First-principles data

Calculations on the (10-10) surface of Ti5Ru [P63/mmc] (4.7 Å film) with PET-OMat-S (machine-learned potential) yield an E_surf of 1.46 J/m^2.
Calculations on the (10-1) monoclinic BaC2 surface [C2/c, monoclinic] (terminated by C over Ba) with r²SCAN yield an E_surf of 0.34 J/m^2.
Calculations on the (112) orthorhombic CaMgSi surface [Pnma, orthorhombic] with r²SCAN yield an E_surf of 0.95 J/m^2.
With r2SCAN+rVV10, we obtain for the (100) cubic CaY7Bi2Se6 surface [Fm-3m, cubic] an E_surf of 0.61 J/m^2.
Calculations on the (010) surface of Cs2In2As2O [C2/m] (10.8 Å film) with HSE06 yield an E_surf of 0.43 J/m^2.
Calculations on the (13-41) surface of Sc3HfIrPt3BiSb3 [R3m] with PBEsol (remark: may be polar) yield an E_surf of 1.58 J/m^2.
Calculations on the (10-10) δ-MoN surface [P6_3mc, hexagonal] with r2SCAN+rVV10 yield an E_surf of 2.69 J/m^2.
With HSE12s+SOC, we obtain for the (11-20) rhombohedral Ba2AuN surface [R-3m, rhombohedral] (film 6.0 angstroms in thickness) (remark: doubtful: it includes the strain energy of another functional's geometry) an E_surf of 0.48 J/m^2.
Calculations on the (210) B2 RuAl surface [Pm-3m, cubic] with r²SCAN yield an E_surf of 2.69 J/m^2.
Calculations on the (212) tetragonal ScGa2Ge surface [P4/mmm, tetragonal] with r²SCAN yield an E_surf of 0.81 J/m^2.
Calculations on the (100) tetragonal HfRuPdGa surface [I-4m2, tetragonal] (film 6.3 angstroms in thickness) with HSEsol (remark: doubtful: it includes the strain energy of another functional's geometry) yield an E_surf of 2.33 J/m^2.
With r²SCAN, we obtain for the (111) surface of ReSi [P4/nmm] an E_surf of 2.27 J/m^2.
Calculations on the (02-21) rhombohedral SrLaTa2O3N3 surface [R32, rhombohedral] with r²SCAN yield an E_surf of 1.39 J/m^2.
Calculations on the (021) orthorhombic HgGeS surface [Pmmn, orthorhombic] with r2SCAN+rVV10 yield an E_surf of 0.32 J/m^2.
Calculations on the (111) cubic CuAu7 surface [Fm-3m, cubic] with r²SCAN yield an E_surf of 0.91 J/m^2.
With r²SCAN, we obtain for the (321) cubic La3Ni3Sb4 surface [I-43d, cubic] (spin polarisation off) an E_surf of 0.96 J/m^2.
With PBEsol, we obtain for the (10-10) rhombohedral Cs3K2AgSb2 surface [R-3m, rhombohedral] (film 8.9 angstroms in thickness) an E_surf of 0.36 J/m^2.
Calculations on the (001) orthorhombic Y2Ge3 surface [Immm, orthorhombic] (film 4.2 angstroms in thickness) with PBEsol yield an E_surf of 1.82 J/m^2.
Calculations on the (010) triclinic LaY3Hf2Ta2N10 surface [P1, triclinic] with r²SCAN yield an E_surf of 1.51 J/m^2.
With PBEsol, we obtain for the (001) orthorhombic Zr4CN surface [Imma, orthorhombic] an E_surf of 1.85 J/m^2.
Calculations on the (11-1) surface of Ca2(O2)F2 [C2/m] with r2SCAN+rVV10 yield an E_surf of 0.69 J/m^2.
With r²SCAN, we obtain for the (011) orthorhombic CsReO4 surface [Pnma, orthorhombic] (terminated by Cs over O) an E_surf of 0.17 J/m^2.
With r²SCAN, we obtain for the (114) orthorhombic Zr12Tl3Sn surface [Pmmm, orthorhombic] an E_surf of 1.60 J/m^2.
With r2SCAN+rVV10, we obtain for the (131) monoclinic Sr6Se5S surface [C2/m, monoclinic] (terminated by Sr6Se5S over Sr6Se5S) an E_surf of 0.52 J/m^2.